Calculated properties

Compound & Space group & System & Method & Remark & Result \\
\hline
Lu2Co7 & R-3m, rhombohedral & - & r2SCAN+SOC & - & magnetocrystalline anisotropy constant 5.76 MJ/m³; MAE 0.64 meV per magnetic atom; anisotropy field 15 T; magnetic hardness parameter κ 2.73; upper bound on (BH)_max 192 kJ/m³; spin magnetization 0.98 T \\
C14H15N5O4 & P-1 & - & r2SCAN+rVV10 & - & n(C 2p) per atom summed over filled states 2.7; normalized first moment of the occupied C 2p projected density of states about the VBM -5.85 eV; n(H 1s) per atom summed over filled states 0.7; normalized first moment of the occupied H 1s projected density of states about the VBM -6.47 eV; n(O 2p) per atom summed over filled states 4.4; normalized first moment of the occupied O 2p projected density of states about the VBM -4.65 eV \\
KEuPdO3(001) surface & C2/m, monoclinic & outermost layer K, subsurface O & r2SCAN & - & site-projected magnetic moment of the outermost Eu atoms 6.06 μ_B \\
ordered YMg0.75Cd0.25 & P4/mmm, tetragonal & - & r2SCAN & - & average volume per atom 27.3 Å³ per atom \\
BaP5 & P21/m, monoclinic & - & r2SCAN+rVV10 & - & closest P–P contact distance 2.13 angstrom; shortest Ba–P bond length 3.17 angstrom \\
Cs2RbMn2F7 & I4/mmm, tetragonal & - & r2SCAN+U & - & Pugh's ratio B/G 2.28; compressional wave velocity 3.96 km/s; vt 2.08 km/s; mean sound velocity vm 2.33 km/s; θD 265 K; lower limit of lattice thermal conductivity 0.66 W/(m·K) \\
LaMg9Pd2 & I41/amd, tetragonal & - & r2SCAN & - & mean Bader effective charge QB of La 1.20 e; mean Bader effective charge QB of Mg 0.96 e; mean Bader effective charge QB of Pd -4.68 e \\
BePbSb2 & I-42d & -1% biaxial strain in the (100) plane & PET-OMAD-S (machine-learned potential) & without LO-TO splitting & highest-frequency Γ mode without LO–TO splitting 499 cm⁻¹ \\
FeF6 & C2/c & - & HSE06 & - & ε∞ 2.28; refractive index 1.51; optical anisotropy Δn 0.185; reflectance R (hν < Eg) 0.041; electronic polarisability 6.79 Å³ per formula unit \\
LaCrC & P4/nmm & - & r2SCAN+rVV10 & elastically unstable & theoretical density 6.39 g/cm³ \\
CsCl-type MgPd & Pm-3m & - & r2SCAN & - & magnetic moment 0.00 Bohr magnetons per atom \\
Sr2Pd6As5 & I4/mmm, tetragonal & - & r2SCAN & - & electric field gradient (EFG) Vzz at strontium nuclei -1.05 ×10²¹ V/m²; EFG asymmetry parameter η at the Sr site 0.00; absolute value of eQV_zz/h at the strontium nucleus 7.71 MHz; position of the highest-frequency peak in the strontium NQR spectrum 1.29 MHz \\